Cd₂PtAg in P4/mmm (on the lattice of Mg2PtAg) was studied in GGA-PBEsol, where its density of states N(E) averaged over approximately EF ± 0.2 eV equals 0.362 states/eV per atom, its orientationally averaged unscreened plasma frequency equals 7.514 eV, its basal-plane Drude plasma energy ħω_p equals 7.091 eV, its unscreened plasma frequency along c equals 8.295 eV, its direction-averaged ρλ equals 9.710 10⁻¹⁶ Ω m² and its ab-plane ρ × λ equals 10.26 10⁻¹⁶ Ω m².
Within HSE06, Zr₅C₄(101̄1) surface in R3̄m (8.6 Å film) is found to have a density of states N(E) averaged over approximately EF ± 0.2 eV of 0.376 states/eV per atom.